Simulation summary

Crystal  Space group  Functional  Average bond length from Ag to its 8 closest atoms [Å]  Average bond length from Au to its 8 closest atoms [Å]
La12Ag2AuZn6Al3  C2/m  DFT (r2SCAN)  3.289  3.237